CuBe3CoO5 in R3m, temperature: 300 / r²SCAN+U / lattice thermal conductivity along the most conductive direction at 300 K (BTE, r2SCAN+U): 149.62 W m-1 K-1 / average lattice thermal conductivity of the isotopically pure crystal at 300 K (BTE, r2SCAN+U): 116.39 W m-1 K-1 / 4-phonon to total scattering rate ratio τ_4ph⁻¹/τ_tot⁻¹ for heat-carrying modes (phonon BTE, r2SCAN+U, 300 K): 5.8 % / Λ_50 (r2SCAN+U phonon BTE, 300 K): 77.9 nm / κ_ph,a (300 K, r2SCAN+U BTE): 149.62 W m-1 K-1 / lattice contribution to the thermal conductivity along b at 300 K (Peierls–Boltzmann equation, r2SCAN with a Hubbard U correction): 149.62 W m-1 K-1
cubic Cu6CaO8 in #225, temperature: 300 / r²SCAN+U (remark: without scattering by electrons or spins; metallic, and in good metals electrons carry most of the heat; the lattice part leaves out scattering by electrons, so may be too high) / lattice thermal conductivity along the most conductive direction at 300 K (BTE, r2SCAN+U): 20.13 W m-1 K-1 / average lattice thermal conductivity of the isotopically pure crystal at 300 K (BTE, r2SCAN+U): 20.57 W m-1 K-1 / κ_ph,a (300 K, r2SCAN+U BTE): 20.13 W m-1 K-1 / lattice contribution to the thermal conductivity along b at 300 K (Peierls–Boltzmann equation, r2SCAN with a Hubbard U correction): 20.13 W m-1 K-1 / phonon thermal conductivity in the c direction at 300 K from the BTE with r2SCAN+U force constants: 20.13 W m-1 K-1